{"compound": "Cl5O6Si2Sm3", "space_group": "C2/m, #12", "system": "neutral Va(Si) defect, Si-rich limit", "method": "DFT (r2SCAN)", "change in total magnetization ΔM (4f moments not counted) [μ_B]": 0.0}